Computed values

Crystal & Space group & Method & Remark & Result \\
\hline
amorphous Si57Ge29Ca14 oxide & - & r2SCAN+rVV10 & a learned potential made the glass & vibrational entropy at 300 K 2.00 k_B per atom; zero-point energy 91.9 meV/atom \\
AgGa$_7$Al$_3$ & P3m1 & r2SCAN meta-GGA & - & energy above hull 115 meV/atom; cohesive energy 2.94 eV/atom; states at Fermi level 0.33 per eV per atom; unenhanced Sommerfeld coefficient 8.5 mJ/(mol K²); density 5.70 g/cm³ \\